Q: What does r2SCAN give for Ga4 Ir3 Rh1 Sr2 in P4̄m2?
A: The minimum iridium–gallium bond distance d_min is 2.49 angstrom, the minimum rhodium–gallium bond distance d_min is 2.49 angstrom and the minimum strontium–rhodium bond distance d_min is 3.26 angstrom.